DFT results

1. orthorhombic NdAsS [Pnma]: r2SCAN+rVV10 unit cell volume (Z = 8) 541.7 Å³
2. orthorhombic GaAlB<sub>2</sub>N<sub>4</sub> [Pmm2]: rev-vdW-DF2 unit cell volume 81.78 Å³, number of atoms in the cell 8, volume per atom 10.22 Å³
3. Pd5Zn4Al [P4/mmm]: PET-OMat-S (machine-learned potential) unit cell volume (Z = 1) 144.8 Å³
4. Ag5GaSn [C2/c]: DFT (r2SCAN) unit cell volume 513.0 Å³, number of formula units Z 4, volume per atom 18.32 Å³
5. monoclinic Sb<sub>4</sub>Ga<sub>4</sub>P<sub>5</sub>As<sub>3</sub> [Cm]: DFT-PBE unit cell volume 814.0 Å³, number of atoms in the cell 32, volume per atom 25.44 Å³
6. triclinic Ca<sub>2</sub>Hf<sub>3</sub>Ta<sub>2</sub>O<sub>13</sub> [P1]: DFT (r2SCAN) unit cell volume (20 atoms) 230.2 Å³
7. cubic CdO [Fm-3m]: DFT (LDA) unit cell volume (Z = 4) 100.9 Å³
8. tetragonal ordered AlZr<sub>0.5</sub>Ti<sub>0.5</sub> [P4mm]: rev-vdW-DF2 unit cell volume 71.36 Å³, number of atoms in the cell 4
9. cubic GeS [Fm-3m]: PET-OMat-S (machine-learned potential) unit cell volume (Z = 4) 160.8 Å³
10. tetragonal VRh<sub>5</sub>In<sub>4</sub> [P4/mmm]: DFT (r2SCAN) unit cell volume (10 atoms) 159.7 Å³
11. cubic EuB<sub>6</sub> [Pm-3m]: rev-vdW-DF2 unit cell volume 70.98 Å³, number of atoms in the cell 7, volume per atom 10.14 Å³
12. KCoZrF7 [Cmcm]: PBE+U unit cell volume 586.4 Å³, number of atoms in the cell 40, volume per atom 14.66 Å³